Experimental results

Measurements on Mg2Pb (antifluorite, Fm-3m, 12 atoms per cell) yield a unit cell volume of 314 Å³.

By experiment, one obtains for K2S2O6 (K1_1 type, P321, 30 atoms per cell) a unit cell volume of 524 Å³.